DFT results

At the r2SCAN level, Zn₂Mg₂SrSi₂ (space group R3̄m) shows an ε′(633 nm) of 8.0 and an Im(ε) at 633 nm of 15.
According to r2SCAN, CaYSi3 (space group Cmcm) has an ε′(633 nm) of -3.4 and an Im(ε) at 633 nm of 16.
According to r2SCAN, Y₂BC₂ (space group I4/mmm) has an ε′(633 nm) of 3.0 and an Im(ε) at 633 nm of 8.5.
At the r2SCAN level, Al₆Ga₂Ir (space group P6̄2m) shows an ε′(633 nm) of 5.8 and an Im(ε) at 633 nm of 40.
According to r2SCAN, CaRhPdIn (space group F-43m) has an ε′(633 nm) of -3.6 and an Im(ε) at 633 nm of 14.
At the r2SCAN level, Sc3Ag2Al (space group Cmmm) shows an ε′(633 nm) of -2.5 and an Im(ε) at 633 nm of 15.
At the r2SCAN level, Cu₃MgCa₂ (space group R3̄m) shows an ε′(633 nm) of -13 and an Im(ε) at 633 nm of 5.4.
At the r2SCAN level, Al₈Pd₄La (space group I4/mmm) shows an ε′(633 nm) of -2.9 and an Im(ε) at 633 nm of 20.
According to r2SCAN, RhIn5 (space group Pmma) has an ε′(633 nm) of -17 and an Im(ε) at 633 nm of 31.
At the r2SCAN level, Cu₂Pt₂Y (space group I4/mmm) shows an ε′(633 nm) of -1.7 and an Im(ε) at 633 nm of 21.
At the r2SCAN level, SnPd (space group P6₃/mmc) shows an ε′(633 nm) of -8.7 and an Im(ε) at 633 nm of 14.
According to r2SCAN, Hf₅MgN₆ (space group C2/m) has an ε′(633 nm) of -12 and an Im(ε) at 633 nm of 4.5.
According to r2SCAN, PdY₂ (space group I4/mmm) has an ε′(633 nm) of -4.6 and an Im(ε) at 633 nm of 15.
At the r2SCAN level, Au₂Pd₇Y₃ (space group R3̄m) shows an ε′(633 nm) of -4.4 and an Im(ε) at 633 nm of 20.
At the r2SCAN level, Al₅Cu₆Mg₂ (space group Pm3̄) shows an ε′(633 nm) of 0.29 and an Im(ε) at 633 nm of 28.
According to r2SCAN, Be₃Ru₂ (space group P4/mbm) has an ε′(633 nm) of 3.8 and an Im(ε) at 633 nm of 26.
At the r2SCAN level, Al₃NiSc₃Ge₂ (space group P6̄2m) shows an ε′(633 nm) of 6.6 and an Im(ε) at 633 nm of 21.
According to r2SCAN, Re₅Nd₁₂C₁₅ (space group P6̄2m) has an ε′(633 nm) of 8.4 and an Im(ε) at 633 nm of 15.
At the r2SCAN level, NiMoW₂B₃ (space group Cmcm) shows an ε′(633 nm) of 2.8 and an Im(ε) at 633 nm of 29.
According to r2SCAN, AlLa₂Si₃ (space group Imm2) has an ε′(633 nm) of -1.2 and an Im(ε) at 633 nm of 17.
According to r2SCAN, PtBa₂Si (space group P2₁/m) has an ε′(633 nm) of 3.0 and an Im(ε) at 633 nm of 11.
According to r2SCAN, PtRh₂Fe (space group P4/mmm) has an ε′(633 nm) of -15 and an Im(ε) at 633 nm of 44.
According to r2SCAN, Ga₇Au₄La₃ (space group C2/m) has an ε′(633 nm) of -9.9 and an Im(ε) at 633 nm of 20.
At the r2SCAN level, Au₂CuMn (space group I4/mmm) shows an ε′(633 nm) of -7.1 and an Im(ε) at 633 nm of 17.